DFT results

Calculations on tetragonal scheelite BVO [I41/a] with r2SCAN yield a volume of the conventional unit cell (Z = 4) of 304.8 Å³.

Calculations on rhombohedral FeTlO3 [R-3] with r2SCAN (remark: not the ground state) yield a volume of the conventional unit cell (hexagonal axes) of 436.8 Å³, a number of formula units Z of 6 and a volume per atom of 14.56 Å³.

With r2SCAN, we obtain for hexagonal KTiCl3 [P63/mmc] a volume of the conventional unit cell (10 atoms) of 243.8 Å³ and a volume per atom of 24.38 Å³.

With HSE06+D3, we obtain for monoclinic antimony trifluoride [C2] a volume of the conventional unit cell (Z = 4) of 287.5 Å³.

Calculations on hexagonal SnTa2MoSe3S3 [P63] with HSEsol yield a volume of the conventional unit cell of 427.2 Å³ and a number of atoms in the cell of 20.

Calculations on orthorhombic nickel(II) arsenate with r2SCAN+U+rVV10 yield a volume of the conventional unit cell of 540.8 Å³ and a number of formula units Z of 4.

With r2SCAN, we obtain for Zn2Sn2SeTe3 [R3m] a volume of the conventional unit cell (hexagonal axes) of 632.2 Å³ and a number of atoms in the cell of 24.

With PBEsol, we obtain for tetragonal NbZrC2 [P4/mmm] a volume of the conventional unit cell of 47.01 Å³, a number of atoms in the cell of 4 and a volume per atom of 11.75 Å³.